Simulation summary

According to r²SCAN, Hf4O2N3 (R-3m) has a unit cell volume (hexagonal axes, Z = 3) of 322.4 Å³ and a volume per atom of 11.94 Å³.
According to PET-OMat-S (machine-learned potential), Mo3Ti (Cmcm) has a unit cell volume of 251.6 Å³ and a number of atoms in the cell of 16.
According to r²SCAN, OsTl2 (I4/mmm) has a unit cell volume of 131.7 Å³ and a number of atoms in the cell of 6.
At the LDA level, IrSeF (P3m1) shows a unit cell volume of 46.65 Å³ and a number of formula units Z of 1.
According to PBEsol, CSi7 (Amm2) has a unit cell volume of 276.5 Å³ and a number of atoms in the cell of 16.
At the PBEsol level, MnAg8 (I4/mmm) (remark: not the ground state) shows a unit cell volume (Z = 2) of 296.6 Å³.
According to r²SCAN, CdLiKS2 (P3m1) has a unit cell volume of 116.4 Å³, a number of atoms in the cell of 5 and a volume per atom of 23.29 Å³.
According to PBE, TiWRu2 (P4/mmm) has a unit cell volume (4 atoms) of 59.07 Å³ and a volume per atom of 14.77 Å³.
According to PBEsol, Sc2AsPO8 (I-4m2) has a unit cell volume of 265.4 Å³ and a number of atoms in the cell of 24.
According to r2SCAN+SOC, Al2Hf4SiGe3 (Cm) has a unit cell volume of 347.1 Å³ and a number of formula units Z of 2.
According to r2SCAN+rVV10, Zn2Ba3LiSi3 (P-62m) has a unit cell volume (Z = 1) of 243.8 Å³.
According to PBE, AgPdAuIn (P3m1) has a unit cell volume (4 atoms) of 85.20 Å³.
According to PET-MAD-S 1.6+D3(BJ) (machine-learned potential), wurtzite ZnTe (P63mc) has a unit cell volume of 111.9 Å³, a number of formula units Z of 2 and a volume per atom of 27.97 Å³.
According to PBEsol, CaBaSb2N2 (P-4m2) has a unit cell volume of 127.9 Å³ and a number of atoms in the cell of 6.
According to r²SCAN, In2AgMg4Sr (R-3m) has a unit cell volume (hexagonal axes, Z = 3) of 593.0 Å³ and a volume per atom of 24.71 Å³.
At the PBEsol level, Ru2CaBGe2 (P4/mmm) shows a unit cell volume of 93.26 Å³ and a number of atoms in the cell of 6.
According to r2SCAN+rVV10, MoSnAu2S6 (Pm) has a unit cell volume (Z = 2) of 434.2 Å³.
According to MACE-MPA-0 (machine-learned potential), BiSbS3 (Pmc21) has a unit cell volume of 531.8 Å³, a number of atoms in the cell of 20 and a volume per atom of 26.59 Å³.
According to r2SCAN+rVV10, K4Nb2S11 (Pca21) has a unit cell volume of 1731 Å³ and a number of formula units Z of 4.
According to PBEsol, SnSiO4 (C2) has a unit cell volume of 428.1 Å³, a number of formula units Z of 4 and a volume per atom of 17.84 Å³.
At the r²SCAN level, ilmenite-type zinc metagermanate shows a unit cell volume (hexagonal axes, Z = 6) of 295.8 Å³ and a volume per atom of 9.860 Å³.
At the r²SCAN level, GaAl3O6 (P-1) shows a unit cell volume (20 atoms) of 192.0 Å³.
At the MACE-MPA-0 (machine-learned potential) level, GeSi7 (Amm2) shows a unit cell volume of 332.2 Å³ and a number of formula units Z of 2.
At the r²SCAN level, In2RuFeSc2 (Amm2) shows a unit cell volume (12 atoms) of 212.3 Å³ and a volume per atom of 17.69 Å³.
According to PBEsol, CaCdZnNAs (P21/m) (remark: doubtful: the cells may differ in a second way, such as a distortion that only some of them made, so their differences needn't come from the stated change) has a unit cell volume of 173.3 Å³ and a number of atoms in the cell of 10.
At the r²SCAN level, W3Fe (P4/mmm) shows a unit cell volume of 60.44 Å³, a number of atoms in the cell of 4 and a volume per atom of 15.11 Å³.
According to r2SCANh, Ba8Zn15SnO24 (Fmm2) has a unit cell volume of 2596 Å³ and a number of formula units Z of 4.
At the r2SCAN+rVV10 level, AuLuSi (P-6m2) shows a unit cell volume of 112.5 Å³, a number of atoms in the cell of 6 and a volume per atom of 18.75 Å³.
At the PET-MAD-S 1.6 (machine-learned potential) level, PbLiSeI (R3m) shows a unit cell volume (hexagonal axes) of 345.6 Å³, a number of atoms in the cell of 12 and a volume per atom of 28.80 Å³.
At the MACE-MPA-0 (machine-learned potential) level, PbBiPd14As4 (Cmmm) shows a unit cell volume (40 atoms) of 697.0 Å³ and a volume per atom of 17.42 Å³.
According to r2SCAN+rVV10, Rb6Zn2O5 (C2/m) has a unit cell volume of 564.5 Å³ and a number of formula units Z of 2.
According to r²SCAN, Ra3BaF8 (Pm-3m) has a unit cell volume (Z = 1) of 255.1 Å³.